Computed values

tetragonal vanadium manganese arsenide (VMnAs) (P4/nmm, tetragonal)
functional: r2SCAN
energy above hull: 0.0 meV/atom
cohesive energy: 4.09 eV/atom
states at Fermi level: 0.39 per eV per atom
unenhanced Sommerfeld coefficient: 2.79 mJ/(mol K²)
density: 6.70 g/cm³

PtSe2 (R-3m)
functional: r²SCAN+rVV10
vibrational entropy (50 K): 11.1 J/(mol K)
vibrational entropy (100 K): 33.9 J/(mol K)
vibrational entropy (200 K): 74.1 J/(mol K)
vibrational entropy (298 K): 101.4 J/(mol K)
vibrational entropy (600 K): 152.1 J/(mol K)
vibrational entropy (1000 K): 189.9 J/(mol K)

orthorhombic calcium nickel platinum boride (CaNiPt3B) (Cmmm, orthorhombic)
functional: r2SCAN
energy above hull: 64 meV/atom
cohesive energy: 5.63 eV/atom
states at Fermi level: 0.47 per eV per atom
unenhanced Sommerfeld coefficient: 6.60 mJ/(mol K²)
density: 12.51 g/cm³
formation energy with spin-orbit coupling: -0.617 eV/atom

monoclinic lithium ytterbium chloride (LiYb2Cl5) (C2/c, monoclinic)
functional: r2SCAN
isochoric heat capacity (50 K): 69.6 J/(mol K)
isochoric heat capacity (100 K): 135.2 J/(mol K)
isochoric heat capacity (200 K): 177.6 J/(mol K)
isochoric heat capacity (298 K): 188.8 J/(mol K)
isochoric heat capacity (600 K): 196.8 J/(mol K)
isochoric heat capacity (1000 K): 198.4 J/(mol K)

HfTaMn2 (P4/mmm), (110) surface, 6.5 Å film
functional: PBEsol+DMFT
electronic heat capacity coefficient γ: 32.772 mJ/(mol K²)

tetragonal Nb6VPd intermetallic (I4/mmm, tetragonal)
functional: r2SCAN
energy above hull: 76 meV/atom
cohesive energy: 5.96 eV/atom
states at Fermi level: 0.87 per eV per atom
unenhanced Sommerfeld coefficient: 16.48 mJ/(mol K²)
density: 8.65 g/cm³

hexagonal Sc2NiAl3 intermetallic (P63/mmc, hexagonal)
functional: r2SCAN
energy above hull: 13 meV/atom
cohesive energy: 4.52 eV/atom
states at Fermi level: 0.67 per eV per atom
unenhanced Sommerfeld coefficient: 9.48 mJ/(mol K²)
density: 3.82 g/cm³

monoclinic Zr3Fe intermetallic (C2/m, monoclinic)
functional: r2SCAN
vibrational entropy (50 K): 15.2 J/(mol K)
vibrational entropy (100 K): 52.4 J/(mol K)
vibrational entropy (200 K): 110.0 J/(mol K)
vibrational entropy (298 K): 147.6 J/(mol K)
vibrational entropy (600 K): 216.0 J/(mol K)
vibrational entropy (1000 K): 266.4 J/(mol K)